First-principles data

YSbAs [P$\bar{1}$] / r2SCAN / unit cell volume: 152.9 Å³ / number of formula units Z: 2